Simulation summary

Calculations on Ir₅Sc₃Si₂ (P4/mbm) with DFT-r2SCAN yield an unscreened free-electron (Drude) plasma energy of 4.53 eV, a smallest principal value of unscreened ħω_p of 1.45 eV, a lowest plasmon frequency of 19.22 eV, a solar absorptance αs (opaque) of 43 %, a visible light transmittance of a 10 nm film of 28 % and a hyperbolic spectral bandwidth Δ(ħω) of 0.80 eV.

With PET-OMAD-S (machine-learned potential), we obtain for In₅BAlN₇ (R3m) an atomic volume of 11 Å³/atom.